Calculated properties

With PBEsol, we obtain for AsCo3Te4 (I-42m) a formation energy of 0.2 eV/atom.
With r2SCAN, we obtain for O3PdRa (P6_3/mmc) an electron density of states mass of 4.2 m_e, an effective density of conduction states at 300 K of 2.2e+20 per cm³, a distance to the next conduction band of 0.10 eV, a hole mass of 2.9 m_e, a hole density of states mass of 4.7 m_e and an effective density of valence states at 300 K of 2.6e+20 per cm³.
Calculations on β-FSY with HSE06 yield a theoretical band gap of 3.6 eV.
Calculations on Al2PSb (I-42d) with r2SCAN yield a powder d of 24.4 pm/V, a largest d with pump and harmonic polarised alike of 33.4 pm/V and a Miller ratio of 0.047 pm/V.
Calculations on a tetragonal TiGa3(101)/orthorhombic Cu3Sn(100) stack with r2SCAN+rVV10 yield a work of separation of 2.54 J/m², a shortest distance across of 2.34 Å and a contact potential of -0.233 eV.
Calculations on Mg4Pd3In (P4/mmm) (on the lattice of Mg4Ag3In) with HSE06 yield a density of states within about 0.2 eV of the Fermi level of 0.302 states/eV per atom.
Calculations on holes in Cu3P (P63cm) with r2SCAN + spin-orbit coupling (remark: The undoped crystal's own electrons and holes change the coefficient by 10 μV/K or more up to 10²¹ per cm³ at 300 K, up to 10²¹ at 600 K and up to 10²¹ at 900 K, and the second set's often at heavier doping and lower temperature too. Those values hang on the overlap, and on giving electrons and holes the same relaxation time. r2SCAN can close a real gap) yield a Seebeck coefficient at 300 K (doping 1e+18 per cm³) of 34 μV/K, a Seebeck coefficient at 300 K (doping 1e+19 per cm³) of 34 μV/K, a Seebeck coefficient at 300 K (doping 1e+20 per cm³) of 33 μV/K and a Seebeck coefficient at 300 K (doping 1e+21 per cm³) of 20 μV/K.
With r2SCAN, we obtain for Ge2Pd2Tb (I4/mmm) an absorption of a small sphere in water (400 to 700 nm) of 24 μm²/μm³ and an absorption of a small sphere in water (700 to 1350 nm) of 6.6 μm²/μm³.